Computed values

[PBEsol+DMFT] NbFePtPd (I-4m2), on the lattice of VFePtPd: electronic specific heat coefficient = 34.324 mJ/(mol K²)
[r2SCAN] PtAg2Au (C2/m): energy above the convex hull = 29 meV per atom, cohesive energy E_c = 3.76 eV atom⁻¹, total density of states (TDOS) at E_F = 0.34 per eV per atom, γ_band = 3.24 mJ/(mol K²), calculated density = 15.14 g/cm³, DFT+SOC formation energy = -0.043 eV atom⁻¹
[r²SCAN+U, quasi-harmonic to first order, at constant pressure, with the electrons' part, if any] MnNiPr2O6 (P21/c, No. 14): C_P (r²SCAN+U, T = 300 K) = 199 J/(mol K)
[PBEsol+DMFT] VTi2Si2 (P4/mbm, No. 127), at the lattice parameters of Hf2VSi2: electronic specific heat coefficient = 9.680 mJ/(mol K²)
[r2SCAN] Co23Zr6 (Fm-3m, No. 225): energy above the convex hull = 0.0 meV per atom, cohesive energy E_c = 5.12 eV atom⁻¹, total density of states (TDOS) at E_F = 0.68 per eV per atom, γ_band = 46.1 mJ/(mol K²), calculated density = 8.35 g/cm³
[PET-OMAD-S (machine-learned potential)] CuHf3N4 (Pm-3m): min. optical phonon freq. at Γ (imag. as negative) = 82.47 1/cm, direction-averaged CLTE at 300 K = 12.72 ppm/°C, Grüneisen parameter at 300 K = 2.918, heat capacity C_p at 300 K = 164.32 J/(mol K), third-law entropy at 298.15 K = 185.76 J/(mol K)
[r2SCAN] Ta5W4Cr (P4/mmm): energy above the convex hull = 39 meV per atom, cohesive energy E_c = 7.56 eV atom⁻¹, total density of states (TDOS) at E_F = 0.75 per eV per atom, γ_band = 17.7 mJ/(mol K²), calculated density = 17.07 g/cm³, DFT+SOC formation energy = -0.049 eV atom⁻¹
[r2SCAN] Ti4CoGa (P4/mcc): energy above the convex hull = 108 meV per atom, cohesive energy E_c = 4.64 eV atom⁻¹, total density of states (TDOS) at E_F = 1.17 per eV per atom, γ_band = 16.56 mJ/(mol K²), calculated density = 5.63 g/cm³
[r2SCAN] FeYb2C4 (Ibam, No. 72): energy above the convex hull = 26 meV per atom, cohesive energy E_c = 5.82 eV atom⁻¹, total density of states (TDOS) at E_F = 0.74 per eV per atom, γ_band = 12.25 mJ/(mol K²), calculated density = 8.29 g/cm³, DFT+SOC formation energy = -0.247 eV atom⁻¹
[PBEsol+DMFT] LaNb2O6 (C2/m), (110) surface, 11.0 Å film: electronic specific heat coefficient = 12.636 mJ/(mol K²)
[r2SCAN] RhAlSr2O6 (Fm-3m, No. 225): energy above the convex hull = 0.0 meV per atom, cohesive energy E_c = 5.39 eV atom⁻¹, total density of states (TDOS) at E_F = 0.29 per eV per atom, γ_band = 6.7 mJ/(mol K²), calculated density = 5.87 g/cm³
[r2SCAN] BaCrS2 (P4/nmm): heat capacity at constant volume (50 K) = 31.6 J/(mol K), heat capacity at constant volume (100 K) = 62.0 J/(mol K), heat capacity at constant volume (200 K) = 86.0 J/(mol K), heat capacity at constant volume (298 K) = 93.2 J/(mol K), heat capacity at constant volume (600 K) = 98.0 J/(mol K), heat capacity at constant volume (1000 K) = 99.2 J/(mol K)
[r2SCAN] CuPtRhNb (I-4m2, No. 119): energy above the convex hull = 0.0 meV per atom, cohesive energy E_c = 5.91 eV atom⁻¹, total density of states (TDOS) at E_F = 0.41 per eV per atom, γ_band = 3.88 mJ/(mol K²), calculated density = 13.03 g/cm³, DFT+SOC formation energy = -0.542 eV atom⁻¹
[r2SCAN] copper germanide (Cu3Ge) (P63/mmc, No. 194): energy above the convex hull = 19 meV per atom, cohesive energy E_c = 3.87 eV atom⁻¹, total density of states (TDOS) at E_F = 0.25 per eV per atom, γ_band = 2.40 mJ/(mol K²), calculated density = 8.83 g/cm³
[r2SCAN] Zn4Pt2Ba3 (C2/m, No. 12): energy above the convex hull = 57 meV per atom, cohesive energy E_c = 3.12 eV atom⁻¹, total density of states (TDOS) at E_F = 0.61 per eV per atom, γ_band = 12.96 mJ/(mol K²), calculated density = 7.49 g/cm³, DFT+SOC formation energy = -0.501 eV atom⁻¹
[r2SCAN] Na2Zn2O3 (P43212): lattice vibrational entropy at 50 K = 11.2 J/(mol K), lattice vibrational entropy at 100 K = 45.5 J/(mol K), lattice vibrational entropy at 200 K = 114.8 J/(mol K), lattice vibrational entropy at 298 K = 170.1 J/(mol K), lattice vibrational entropy at 600 K = 280.7 J/(mol K), lattice vibrational entropy at 1000 K = 367.5 J/(mol K)
[r2SCAN] Nb3MnSe6 (P6322, No. 182): energy above the convex hull = 0.0 meV per atom, cohesive energy E_c = 4.82 eV atom⁻¹, total density of states (TDOS) at E_F = 0.36 per eV per atom, γ_band = 8.5 mJ/(mol K²), calculated density = 6.37 g/cm³
[r2SCAN] RuNi3La2Sb4 (P-4m2, No. 115): energy above the convex hull = 46 meV per atom, cohesive energy E_c = 4.51 eV atom⁻¹, total density of states (TDOS) at E_F = 0.46 per eV per atom, γ_band = 10.8 mJ/(mol K²), calculated density = 8.38 g/cm³, DFT+SOC formation energy = -0.682 eV atom⁻¹
[a learned potential, harmonic, on a structure that the potential relaxed and DFT didn't] POF7 (P1, No. 1): MLIP ratio of the top to the bottom of the first phonon gap (1 if gapless) = 1.79, zero-point energy from a machine-learned potential = 72.1 meV per atom, MLIP vibrational entropy S_vib at 298 K = 283.5 J/(mol K)
[r2SCAN] In4CuPdSr2 (Amm2, No. 38): energy above the convex hull = 37 meV per atom, cohesive energy E_c = 3.19 eV atom⁻¹, total density of states (TDOS) at E_F = 0.39 per eV per atom, γ_band = 7.36 mJ/(mol K²), calculated density = 6.76 g/cm³
[PBEsol+DMFT] PdTiGe (P-6m2, No. 187): electronic specific heat coefficient = 4.779 mJ/(mol K²)
[r2SCAN] Ga3V12As (Pmmm, No. 47): energy above the convex hull = 37 meV per atom, cohesive energy E_c = 4.52 eV atom⁻¹, total density of states (TDOS) at E_F = 1.24 per eV per atom, γ_band = 46.9 mJ/(mol K²), calculated density = 6.91 g/cm³
[r²SCAN, harmonic, at constant volume] Ta4SiC2 (Cmcm, No. 63), element: Ta: harmonic heat capacity C_V at 298 K (r2SCAN) = 140.0 J/(mol K)
[r²SCAN+rVV10, quasi-harmonic to first order, at constant pressure, with the electrons' part, if any] CdMg3Te4 (P-4m2, No. 115): C_P (r²SCAN, T = 300 K) = 189.6 J/(mol K)